Simulation summary

CsKPbF6 [P3m1], -3% biaxial strain in the (0001) plane; DD-RSH-CAM; theoretical electronic band gap: 9.13 eV
monoclinic hafnium aluminum silicide Hf<sub>2</sub>Al<sub>3</sub>Si<sub>2</sub> [C2/m]; r2SCAN; plasma frequency: 4.46 eV; rms band velocity at the Fermi level: 5.56 ×10⁵ m/s; ρλ: 14.8 ×10⁻¹⁶ Ω m²; lowest Drude plasma frequency: 4.03 eV; maximum plasma energy ħω_p: 5.17 eV; ρλ product along the best axis: 11.4 ×10⁻¹⁶ Ω m²
Hf5Al2N3 [R-3m]; PET-MAD-S 1.6 (machine-learned potential); formation energy from the elements: -1.32 eV/atom
monoclinic C<sub>17</sub>H<sub>16</sub>O [P2<sub>1</sub>]; r2SCAN+rVV10 shifted to the HSE06 gap; n (E ∥ b, λ = 589 nm): 1.76; n(589 nm) for E ⊥ bc: 1.78; refractive index for 589 nm light polarised parallel to the c-axis: 2.07
monoclinic KSbI<sub>4</sub> [C2/m], biaxially strained by +0.75% in the (100) plane; rev-vdW-DF2; volume per atom: 42.9 Å^3/atom
triclinic Mn<sub>5</sub>O<sub>9</sub>F [P1]; r2SCAN+U+rVV10; slope of E<sub>g</sub> versus pressure: -17.5 meV/GPa; theoretical dE_g/d ln V: 0.78 eV; theoretical slope of the minimum direct gap vs. ln(V/V<sub>0</sub>): 0.41 eV; slope of ln(magnetic moment) vs. ln(volume): 0.10; bulk modulus under hydrostatic loading: 44.6 GPa
NaOH·H2O [Pbca]; r2SCAN+rVV10; electron effective mass: 0.50 m₀
tetragonal Zn-In compound ZnIn<sub>2</sub> [I4/mcm]; r2SCAN; Re(ε) at 633 nm: -45; imaginary part of the dielectric constant at a wavelength of 633 nm: 18
Cu3Au-type HfIr<sub>3</sub> (100)/cubic LaP (100) Schottky contact; r2SCAN+rVV10 with HSE06 band edges (remark: this method failed a lab check: a barrier's change between two metals on one substrate); φ<sub>Bn</sub>: -0.47 eV; φ<sub>Bp</sub>: 0.54 eV
FeCoB [Pmma]; r2SCAN; slope of ln(magnetic moment) vs. ln(volume): 0.64; bulk modulus under hydrostatic loading: 247 GPa
beta-Si<sub>3</sub>N<sub>4</sub> [P6<sub>3</sub>/m], complex formed by Mg incorporated on the Si sublattice and C incorporated on the Si sublattice; HSE06; E<sub>b</sub> (Fermi level in the middle of the gap, positive if bound): 0.46 eV; E<sub>b</sub> (neutral pair from neutral constituents, positive if bound): 2.75 eV
LiAc2WO6 [P21/c]; r2SCAN+U; distance between the nearest tungsten and oxygen atoms: 1.98 angstrom; distance between the nearest lithium and oxygen atoms: 2.14 angstrom; distance between the nearest actinium and oxygen atoms: 2.51 angstrom
rhombohedral bismuth manganese telluride Bi<sub>2</sub>MnTe<sub>4</sub> [R-3m]; PBE0; G<sub>iso</sub>: 11.7 GPa; E (polycrystalline average): 28.6 GPa; Poisson's ratio (polycrystalline average): 0.220; elastic stiffness constant C<sub>11</sub>: 62.6 GPa; elastic stiffness constant C<sub>12</sub>: 19.2 GPa; elastic stiffness constant C<sub>13</sub>: 6.6 GPa
chalcopyrite LiAlTe<sub>2</sub>, p-type carriers; r2SCAN with spin–orbit coupling; maximum PF/τ at 300 K: 8.5 ×10¹⁰ W/(m K² s); maximum PF/τ at 600 K: 25 ×10¹⁰ W/(m K² s); maximum PF/τ at 900 K: 37 ×10¹⁰ W/(m K² s)
NASICON-type AgTi<sub>2</sub>(PO<sub>4</sub>)<sub>3</sub>; r2SCAN; formation energy relative to the convex hull: 0.0 meV per atom; cohesive energy: 5.72 eV/atom; ρ: 3.49 g cm⁻³
Ca2CuP [Amm2]; r2SCAN; (ρλ)_max (worst transport axis): 92.9 ×10⁻¹⁶ Ω m²
orthorhombic rubidium plutonium chloride Rb<sub>2</sub>PuCl<sub>5</sub> [Pnma]; r2SCAN+U; valence band edge splitting ΔE<sub>v</sub> between spin channels: 1.46 eV; width of the fully spin-polarized energy window above the CBM: 1.64 eV
TaMnB4 [P6/mmm], neutral B-on-Mn antisite, 48-atom cell; r2SCAN+rVV10; near-Fermi-level density of states (DOS, window half-width ≈ 0.4 eV): 0.252 states/eV per atom; spin polarisation of the electronic states near the Fermi level: -5.34 %; largest atomic spin magnetic moment: 2.982 μB
monoclinic yttrium zinc fluoride YZnF<sub>5</sub> [C2/c], p-type carriers; HSE06 with spin–orbit coupling; maximum PF/τ at 300 K: 19 ×10¹⁰ W/(m K² s); maximum PF/τ at 600 K: 33 ×10¹⁰ W/(m K² s); maximum PF/τ at 900 K: 40 ×10¹⁰ W/(m K² s)
trigonal K<sub>2</sub>GeF<sub>6</sub>; r2SCAN; electron density-of-states effective mass: 0.66 m₀; CB effective density of states at 300 K: 1.4e+19 per cm³; gap to the next-higher conduction band: 3.90 eV; m<sub>h</sub>: 14 m₀; m<sub>dh</sub>*: 31 m₀; effective valence band density of states (300 K): 4.4e+21 per cm³
Na3Li3Ti2F12 [P-1]; r2SCAN+U; formation energy from the elements: -3.36 eV/atom
orthorhombic RbAg<sub>2</sub>PSe<sub>4</sub> [I222]; r2SCAN+rVV10; formation energy from the elements: -0.46 eV/atom
(120) orthorhombic cesium calcium tin bromide Cs<sub>3</sub>CaSn<sub>2</sub>Br<sub>9</sub> surface [Pnma]; r2SCAN+rVV10; surface energy per unit area: 0.26 J m⁻²
tetragonal NbTi<sub>5</sub>C<sub>3</sub>N<sub>3</sub> [P4mm]; r2SCAN; near-Fermi-level density of states (DOS, window half-width ≈ 0.4 eV): 0.322 states/eV per atom
YScSb [P4/nmm], (100) surface, ending in half a plane of YScSb over YScSb; r2SCAN; work function Φ: 3.62 eV
triclinic Gd<sub>2</sub>Ge<sub>2</sub>O<sub>7</sub> [P-1]; r2SCAN; stiffness coefficient c<sub>45</sub>: 3.6 GPa; stiffness coefficient c<sub>46</sub>: 6.9 GPa; stiffness coefficient c<sub>56</sub>: -4.4 GPa
trigonal Cs<sub>3</sub>F<sub>2</sub>Br [P-3m1], -4.5% biaxial strain parallel to (10-10), zero out-of-plane strain; PBEsol; static relative permittivity: 7.2
Ca3Cu2Zn2P4 [P-3m1]; r2SCAN; formation energy relative to the convex hull: 0.0 meV per atom; cohesive energy: 3.71 eV/atom; ρ: 4.07 g cm⁻³
K3NaCr2Cl9 [P-3m1]; r2SCAN+U+rVV10; valence band edge splitting ΔE<sub>v</sub> between spin channels: 2.04 eV; width of the fully spin-polarized energy window above the CBM: 2.16 eV
orthorhombic KPbBrF<sub>2</sub> [Cmcm]; HSE06; theoretical electronic band gap: 5.19 eV
CrCo<sub>2</sub>Ge Heusler alloy, neutral Cr monovacancy, relative to the pure elements, supercell of 32 atoms; r2SCAN; formation enthalpy: 1.86 eV
orthorhombic barium gold bismuth phosphide Ba<sub>4</sub>Au<sub>2</sub>BiP [Pmmm]; PBEsol; formation energy from the elements: -0.87 eV/atom